Computed values

compound	space group	system	theory	remark	drift mobility along the a axis at room temperature [cm²/Vs]	300 K charge-carrier drift mobility parallel to the b-axis [cm²/Vs]	μ_drift (∥ c, 300 K) [cm²/Vs]
Ta3N5	Cmcm	electrons	PBEsol on HSE06 bands	Along at least one direction, the mobility isn't converged; The power factor isn't converged with the carriers' mesh of wavevectors	430	28	110